r²SCAN with spin–orbit coupling run on ZnMg8N6 (P6_3/mcm), holes finished: Seebeck coefficient at 300 K (doping 1e+18 per cm³) = 693 μV/K, Seebeck coefficient at 300 K (doping 1e+19 per cm³) = 495 μV/K, Seebeck coefficient at 300 K (doping 1e+20 per cm³) = 297 μV/K, Seebeck coefficient at 300 K (doping 1e+21 per cm³) = 106 μV/K